When TaMn₂B₄ [Immm] is calculated with r2SCAN, the magnetic moment is 0.66 Bohr magnetons per atom.
When Li₁₂MnO₇ [Pnma] is calculated with r2SCAN+U, the E(lowest collinear) − E(spin spiral) is 5.7 meV per magnetic atom, the spin-spiral rotation angle per unit length is 429 ° per nm, the pitch length of the magnetic spiral is 8 Å and the spin-spiral turn angle between the closest neighbors that turn, measured from collinear alignment is 40 deg.
When Sr₃Ca₃TiS₈ [R3̄m] is calculated with r2SCAN+rVV10, the average on-site force constant of Sr is 98 N/m, the average on-site force constant of Ca is 89 N/m, the average on-site force constant of Ti is 113 N/m and the average on-site force constant of S is 98 N/m.
We ran r2SCAN on AgNiPd₂O₆ [C2/m] and found that its G is 27 GPa and its elastic modulus (E) is 72 GPa.
We ran r2SCAN on the InGaSSe (100) surface [Pmn2₁] (11.7 Å film) and found that its surface ionization energy is 5.76 eV.
When Mg3Cu4 [I4/mmm] is calculated with r2SCAN, the abs. cross section per particle volume (small sphere in water, 400–700 nm) is 18 μm²/μm³ and the abs. cross section per particle volume (small sphere in water, 700–1350 nm) is 3.1 μm²/μm³.
We ran the study of doping limits (r2SCAN, against HSE06's band edges) on InGaAl2P4 [Pmn21] and found that its p-type pinning level E_pin − E_VBM is -0.42 eV, its n-type dopability limit below the conduction-band minimum (CBM) is -0.37 eV and its larger of the n-type and p-type doping limits is -0.37 eV.
When CoPd₂Pt₆ [P6̄m2] is calculated with r2SCAN, the Co spin moment magnitude (with SOC) is 2.28 μ_B and the Pd spin moment magnitude (with SOC) is 0.26 μ_B.
We ran r2SCAN with HSE06's shift on amorphous Ge19Te47Se34 (remark: a learned potential made the glass) and found that its refractive index at 1550 nm is 3.621.
When SrMg₄Ga₂ [Cmmm] is calculated with r2SCAN, the G is 29.4 GPa, the elastic modulus (E) is 71.8 GPa, the Poisson's coefficient ν is 0.22, the density ρ is 3.24 g cm⁻³, the bulk modulus −V(∂P/∂V) is 42.6 GPa and the universal anisotropy factor AU is 0.45.
When SrCdIn₂Ge [I4mm] is calculated with PBEsol, the density of states within about 0.2 eV of the Fermi energy is 0.308 states/eV per atom, the C11 is 51.37 GPa, the C12 is 52.09 GPa, the C13 is 32.06 GPa, the C33 is 82.55 GPa and the C44 is 20.54 GPa.
We ran HSE06 on NaSrTiNbO6 [F-43m] and found that its calculated minimum direct band gap is 3.160 eV.
We ran r2SCAN on TlBi₂InO₆ [R3] and found that its number of 2p electrons per oxygen atom in filled states is 4.9 and its centroid of the occupied O 2p PDOS (E_VBM = 0) is -2.27 eV.
When Ta2NbN3 [P-62m] is calculated with r2SCAN, with independent particles, the 193 nm k value of the film is 1.89, the film refractive index at 193 nm is 2.57 and the thickness needed to block 193 nm light to OD 3 is 54 nm.
When indium beta-alumina (InAl₁₁O₁₇) is calculated with r2SCAN, the electron Fröhlich coupling constant is 6.96, the hole Fröhlich parameter αh is 11.6 and the average ħω_LO is 53 meV.
We ran r2SCAN on Pd₂Ag₃ [P4/mmm] and found that its CIELAB lightness L* is 82, its a* value is 1, its CIELAB b* (+ yellow, − blue) is 5 and its C* is 5.